Simulation summary

We ran DFT-r2SCAN on the B_Mo + Mo_B antisite pair in tetragonal molybdenum monoboride (charge: 0) (remark: ends as another defect, in which an exchanged atom lies far from the site that it was given) and found that its energy required to interchange two atoms on nearby lattice sites is 8.40 eV.